Computed values

Formula & Symmetry & System & Functional & Remark & Result \\
\hline
intermetallic ScRu$_{2}$Bi & Fm$\bar{3}$m, #225 & - & DFT (r2SCAN) & - & Sc 3d partial density of states at the Fermi level per eV per Sc atom 0.005; Ru 4d partial density of states at the Fermi level per eV per Ru atom 0.087; Bi 6s partial density of states at the Fermi level per eV per Bi atom 0.002; Bi 6p partial density of states at the Fermi level per eV per Bi atom 0.006 \\
iron aluminum boride Fe$_{2}$AlB$_{2}$ & P4/mbm, #127 & - & DFT (r2SCAN) & - & ρ$_{calc}$ 6.05 g/cm³; E$_{hull}$ (compound itself excluded from the hull) 23 meV atom⁻¹; atomization energy per atom 5.36 eV atom⁻¹; DOS at E$_{F}$ 0.10 per eV per atom \\
BaFe2O3(OH)2·9H2O & P-1 & - & derived from the RPA on the spins' coupling (on r2SCAN+U's orbitals) & - & E$_{FM}$ − E$_{AFM}$ for the lowest antiparallel configuration (RPA) 252 meV per magnetic atom \\
intermetallic RuGa$_{2}$ & Fddd, #70 & electron self-trapping & DFT (r2SCAN) & no self-trapped carrier was found & self-trapping energy E$_{ST}$ 0.00 eV \\